DFT results

DFT (r2SCAN) predicts that Fe11Co5 in P4/mmm has a volume of the unit cell of 183.0 Å³ and a number of atoms in the cell of 16. rev-vdW-DF2 predicts that W₂SSe₃ in P3m1 has a volume of the unit cell of 119.5 Å³ and a number of formula units Z of 1.